| Formula | Space group | Theory | Result |
|---|---|---|---|
| Br₃Cl₂NY₄ | C2/m | r²SCAN+rVV10 | unscreened Drude ħω_p 1.56 eV; minimum Drude plasma frequency over polarization directions 0.31 eV; lowest plasmon energy ħω_pl 1.00 eV; width of the transparent region above the plasmon frequency 0.00 eV; solar absorptance at zero transmittance 62 %; visible light transmission (VLT) through a 10 nm film 55 % |
| Hf2ZrRhAu2Al3 | Amm2 | r²SCAN | unscreened Drude ħω_p 2.96 eV; minimum Drude plasma frequency over polarization directions 2.20 eV; lowest plasmon energy ħω_pl 15.83 eV; solar absorptance at zero transmittance 46 %; visible light transmission (VLT) through a 10 nm film 27 %; width of the hyperbolic region 0.00 eV |
| La2YMg5 | I4/mmm | r²SCAN | unscreened Drude ħω_p 2.92 eV; minimum Drude plasma frequency over polarization directions 2.43 eV; lowest plasmon energy ħω_pl 10.89 eV; plasmonic FOM (−Re ε/Im ε) at 633 nm 0.25; solar absorptance at zero transmittance 38 %; visible light transmission (VLT) through a 10 nm film 23 % |
| Al₄IrPd₂Sr | R3̄m | r²SCAN | unscreened Drude ħω_p 4.49 eV; minimum Drude plasma frequency over polarization directions 2.83 eV; lowest plasmon energy ħω_pl 15.68 eV; plasmonic FOM (−Re ε/Im ε) at 633 nm 0.53; solar absorptance at zero transmittance 45 %; visible light transmission (VLT) through a 10 nm film 40 % |
| Al₃Ca₂Zn₅ | Ibam | r²SCAN | unscreened Drude ħω_p 5.75 eV; minimum Drude plasma frequency over polarization directions 5.52 eV; lowest plasmon energy ħω_pl 12.78 eV; plasmonic FOM (−Re ε/Im ε) at 633 nm 0.35; solar absorptance at zero transmittance 33 %; visible light transmission (VLT) through a 10 nm film 29 % |
| CMgSbSc₂ | P4/mmm | r²SCAN | unscreened Drude ħω_p 3.43 eV; minimum Drude plasma frequency over polarization directions 3.25 eV; lowest plasmon energy ħω_pl 13.04 eV; solar absorptance at zero transmittance 58 %; visible light transmission (VLT) through a 10 nm film 36 %; width of the hyperbolic region 0.00 eV |
| Al₉Pd₂Y | I4₁/amd | r²SCAN | unscreened Drude ħω_p 3.48 eV; minimum Drude plasma frequency over polarization directions 3.04 eV; lowest plasmon energy ħω_pl 15.96 eV; plasmonic FOM (−Re ε/Im ε) at 633 nm 0.49; solar absorptance at zero transmittance 29 %; visible light transmission (VLT) through a 10 nm film 16 % |
| Mo₂N₆Y₃ | I4/mmm | r²SCAN | unscreened Drude ħω_p 3.95 eV; minimum Drude plasma frequency over polarization directions 1.47 eV; lowest plasmon energy ħω_pl 13.54 eV; solar absorptance at zero transmittance 54 %; visible light transmission (VLT) through a 10 nm film 63 %; width of the hyperbolic region 0.00 eV |
| D024 HfPt₃ | - | r²SCAN | unscreened Drude ħω_p 2.06 eV; minimum Drude plasma frequency over polarization directions 1.86 eV; lowest plasmon energy ħω_pl 13.43 eV; solar absorptance at zero transmittance 46 %; visible light transmission (VLT) through a 10 nm film 15 %; width of the hyperbolic region 0.00 eV |
| CdEr₂Ge₂ | P4/mbm | r²SCAN | unscreened Drude ħω_p 3.09 eV; minimum Drude plasma frequency over polarization directions 2.86 eV; lowest plasmon energy ħω_pl 15.00 eV; solar absorptance at zero transmittance 50 %; visible light transmission (VLT) through a 10 nm film 22 %; width of the hyperbolic region 0.00 eV |
| InMg₄Sn | P4/mmm | r²SCAN | unscreened Drude ħω_p 4.17 eV; minimum Drude plasma frequency over polarization directions 3.68 eV; lowest plasmon energy ħω_pl 1.39 eV; width of the transparent region above the plasmon frequency 0.00 eV; solar absorptance at zero transmittance 48 %; visible light transmission (VLT) through a 10 nm film 15 % |
| CuMgIn2Te4 | I-42m | r²SCAN+rVV10 | unscreened Drude ħω_p 2.82 eV; minimum Drude plasma frequency over polarization directions 2.45 eV; lowest plasmon energy ħω_pl 0.98 eV; width of the transparent region above the plasmon frequency 0.15 eV; solar absorptance at zero transmittance 71 %; visible light transmission (VLT) through a 10 nm film 56 % |
| CuPd₅Pt₂ | Immm | r²SCAN | unscreened Drude ħω_p 6.36 eV; minimum Drude plasma frequency over polarization directions 6.15 eV; plasmonic FOM (−Re ε/Im ε) at 633 nm 1.1; solar absorptance at zero transmittance 21 %; visible light transmission (VLT) through a 10 nm film 23 %; width of the hyperbolic region 0.00 eV |
| AgAu₂Ba₃ | Cmmm | r²SCAN | unscreened Drude ħω_p 4.90 eV; minimum Drude plasma frequency over polarization directions 4.49 eV; lowest plasmon energy ħω_pl 8.96 eV; solar absorptance at zero transmittance 49 %; visible light transmission (VLT) through a 10 nm film 50 %; width of the hyperbolic region 0.00 eV |
| Cu3Ag | P21/m | r²SCAN | unscreened Drude ħω_p 8.12 eV; minimum Drude plasma frequency over polarization directions 8.03 eV; plasmonic FOM (−Re ε/Im ε) at 633 nm 1.5; solar absorptance at zero transmittance 19 %; visible light transmission (VLT) through a 10 nm film 41 %; width of the hyperbolic region 0.00 eV |
| AlMn₂Si | I4/mmm | r²SCAN | unscreened Drude ħω_p 3.99 eV; minimum Drude plasma frequency over polarization directions 3.62 eV; lowest plasmon energy ħω_pl 19.10 eV; solar absorptance at zero transmittance 47 %; visible light transmission (VLT) through a 10 nm film 22 %; width of the hyperbolic region 0.00 eV |